At the r2SCAN meta-GGA level, LaPt$_{2}$ in Cmcm shows an elastic constant (C44) of 17.4 GPa, an elastic constant (C55) of 67.6 GPa and an elastic constant (C66) of 31.2 GPa.
At the r2SCAN meta-GGA level, Y$_{4}$O$_{4}$S$_{3}$ in Amm2 shows an elastic constant (C11) of 195 GPa, an elastic constant (C12) of 59.5 GPa, an elastic constant (C13) of 55.8 GPa, an elastic constant (C22) of 217 GPa, an elastic constant (C23) of 61.1 GPa and an elastic constant (C33) of 159 GPa.
According to r2SCAN meta-GGA, CaLa$_{2}$RhO$_{6}$ in P2$_{1}$/c has an elastic constant (C11) of 221 GPa, an elastic constant (C12) of 144 GPa, an elastic constant (C13) of 95.9 GPa, an elastic constant (C22) of 216 GPa, an elastic constant (C23) of 94.5 GPa and an elastic constant (C33) of 242 GPa.
At the r2SCAN+U level, MgNi$_{2}$O$_{3}$(O$_{2}$) in Cmcm shows an elastic constant (C11) of 234 GPa, an elastic constant (C12) of 45.0 GPa, an elastic constant (C13) of 50.5 GPa, an elastic constant (C22) of 101 GPa, an elastic constant (C23) of 36.4 GPa and an elastic constant (C33) of 116 GPa.
According to r2SCAN meta-GGA, Sc2MgZrRh4 in R-3m has an elastic constant (C11) of 237 GPa, an elastic constant (C12) of 109 GPa, an elastic constant (C13) of 109 GPa, an elastic constant (C33) of 240 GPa, an elastic constant (C44) of 65.6 GPa and an elastic constant (C14) of 2.8 GPa.
At the r2SCAN meta-GGA level, NiZn$_{13}$ in C2/m shows an elastic constant (C44) of 47.7 GPa, an elastic constant (C55) of 32.4 GPa, an elastic constant (C66) of 60.5 GPa, an elastic constant (C15) of -5.7 GPa, an elastic constant (C25) of 1.6 GPa and an elastic constant (C35) of 17.3 GPa.
At the r2SCAN meta-GGA level, Sc$_{2}$Nb$_{2}$C$_{3}$ in C2/m shows an elastic constant (C11) of 280 GPa, an elastic constant (C12) of 79.2 GPa, an elastic constant (C13) of 109 GPa, an elastic constant (C22) of 367 GPa, an elastic constant (C23) of 78.7 GPa and an elastic constant (C33) of 361 GPa.
At the r2SCAN meta-GGA level, Ni$_{2}$Rh$_{4}$IrPt in P4/mmm shows an elastic constant (C11) of 374 GPa, an elastic constant (C12) of 208 GPa, an elastic constant (C13) of 189 GPa, an elastic constant (C33) of 359 GPa, an elastic constant (C44) of 160 GPa and an elastic constant (C66) of 167 GPa.
According to r2SCAN+U and HSE06, ScV$_{2}$O$_{6}$ in Cm has an elastic constant (C44) of 62.1 GPa, an elastic constant (C55) of 48.7 GPa, an elastic constant (C66) of 27.2 GPa, an elastic constant (C15) of -35.3 GPa, an elastic constant (C25) of 7.7 GPa and an elastic constant (C35) of -42.0 GPa.
According to r2SCAN+U, Mg$_{2}$FeF$_{6}$ in P4$_{2}$/mnm has an elastic constant (C11) of 139 GPa, an elastic constant (C12) of 98.4 GPa, an elastic constant (C13) of 75.6 GPa, an elastic constant (C33) of 190 GPa, an elastic constant (C44) of 43.7 GPa and an elastic constant (C66) of 95.5 GPa.
At the r2SCAN meta-GGA level, Sc6Si2BiSe3 in C2/m shows an elastic constant (C44) of 65.3 GPa, an elastic constant (C55) of 43.2 GPa, an elastic constant (C66) of 41.9 GPa, an elastic constant (C15) of 7.8 GPa, an elastic constant (C25) of -4.8 GPa and an elastic constant (C35) of -6.0 GPa.
According to r2SCAN+rVV10, Cs2ReCl6 in Fm-3m has an elastic constant (C11) of 24.6 GPa, an elastic constant (C12) of 11.6 GPa and an elastic constant (C44) of 11.0 GPa.